Calculated properties

formula; symmetry; case; functional; remark; result
antiperovskite Li3TeH; -; -; r2SCAN-L; -; volume 14.2 Å³/atom
Ba2ThO4; Pbam; -; r2SCAN + spin-orbit coupling; -; "valence spin splitting 0.00 meV; valence spin splitting coefficient α 0.00 eV Å; conduction spin splitting 0.00 meV; conduction spin splitting coefficient α 0.00 eV Å"
IrNbS4; #31; -; r2SCAN+rVV10; without LO-TO splitting; highest zone-center phonon 440 cm-1
NiAl3; P42/n; -; DFT (r2SCAN); -; "states at the Fermi level per eV per atom of its element (Ni 3d) 0.29; states at the Fermi level per eV per atom of its element (Al 3p) 0.25"
Pd2CoLa3Mg3; #189; -; hybrid DFT (HSE06); -; density of states within about 0.2 eV of the Fermi level 0.607 states/eV per atom
La2SO10Se2; #15; temperature: 300; Boltzmann equation in PET-MAD, on a structure that the potential relaxed and DFT didn't; -; "mean lattice thermal conductivity at 300 K by the Boltzmann equation in a learned potential 0.87 W/(m K); lattice thermal conductivity in its best direction at 300 K by the Boltzmann equation in a learned potential 1.01 W/(m K); lattice thermal conductivity in its worst direction at 300 K by the Boltzmann equation in a learned potential 0.65 W/(m K); ratio of the best direction's lattice thermal conductivity to the worst's at 300 K by the Boltzmann equation in a learned potential 1.56; mean lattice thermal conductivity with one isotope of each element at 300 K by the Boltzmann equation in a learned potential 0.88 W/(m K); mean width of the phonons, as a share of their frequency, at 300 K by the Boltzmann equation in a learned potential 7.27 %"
Ga6Ag2Ca; #71; -; DFT (r2SCAN); -; "permittivity at 633 nm (ε1) -4.4; permittivity at 633 nm (ε2) 31"
zincblende Ge0.5Si0.5; #216; Cr on the Si site; r2SCAN with HSE06 band edges; further charges may be stable; "transition level above valence band (0/-1) 0.69 eV; transition level below conduction band (0/-1) 0.41 eV"